Simulation summary

* tetragonal Ca₄Sb₂O(001)/rhombohedral ZnCO₃(10-14) heterojunction: r²SCAN+rVV10 with HSE06 band edges valence-band offset (Ca₄Sb₂O minus ZnCO₃) 3.25 eV, conduction-band offset (Ca₄Sb₂O minus ZnCO₃) -1.22 eV